formula & symmetry & theory & remark & result & measured \\
\hline
Tl$_2$TmYSe$_4$ & P2/m & r2SCAN+rVV10 & 4f levels left out & E_above_hull 1 meV/atom; calculated density 7.25 g/cm³; E$_{form}$ (SOC) -1.569 eV per atom & - \\
ZrAs2O7 & Pnnm & r²SCAN & - & E_above_hull 42 meV/atom; cohesive energy per atom 5.14 eV per atom; calculated density 3.28 g/cm³ & - \\
K$_4$Pm$_3$AcO$_8$ & R-3m & r²SCAN & 4f levels left out & E_above_hull 13 meV/atom; calculated density 5.44 g/cm³; E$_{form}$ (SOC) -2.829 eV per atom & - \\
Na$_2$Ba$_6$Cr$_2$Ru$_2$O$_{17}$ & P6$_3$/mmc & r²SCAN & - & E_above_hull 0.0 meV/atom; cohesive energy per atom 5.25 eV per atom; calculated density 5.50 g/cm³ & - \\
lithium nickel oxide & C2/m & r2SCAN+U & - & E_above_hull 6 meV/atom; calculated density 4.84 g/cm³ & LiNiO2 (layered, R-3m): density 4.8 g/cm³ (theoretical (crystallographic) density) \\
Ba$_2$GaPuS$_5$ & Cmc2$_1$ & r2SCAN+rVV10 & - & E_above_hull 25 meV/atom; cohesive energy per atom 4.91 eV per atom; calculated density 5.22 g/cm³; E$_{form}$ (SOC) -1.954 eV per atom & - \\
SrCoAs$_2$O$_7$ & P2$_1$/c & r2SCAN+U & - & E_above_hull 0.0 meV/atom; calculated density 4.46 g/cm³ & - \\
CsHSi$_2$O$_5$ & Pnma & r²SCAN & - & E_above_hull 0.0 meV/atom; cohesive energy per atom 5.54 eV per atom; calculated density 3.16 g/cm³ & - \\
Na$_2$PmDyTe$_4$ & P2/m & r2SCAN+rVV10 & 4f levels left out & E_above_hull 2 meV/atom; calculated density 5.66 g/cm³; E$_{form}$ (SOC) -1.558 eV per atom & - \\
Th$_3$PN$_3$ & R-3 & r²SCAN & - & E_above_hull 22 meV/atom; cohesive energy per atom 6.91 eV per atom; calculated density 8.62 g/cm³; E$_{form}$ (SOC) -1.830 eV per atom & - \\
Na$_2$MnNpS$_4$ & P2/m & r²SCAN & - & E_above_hull 30 meV/atom; cohesive energy per atom 4.25 eV per atom; calculated density 4.52 g/cm³; E$_{form}$ (SOC) -1.556 eV per atom & - \\
BaSrCa$_2$Sb$_2$O & I4mm & r2SCAN+rVV10 & - & E_above_hull 4 meV/atom; cohesive energy per atom 4.35 eV per atom; calculated density 4.65 g/cm³; E$_{form}$ (SOC) -1.919 eV per atom & - \\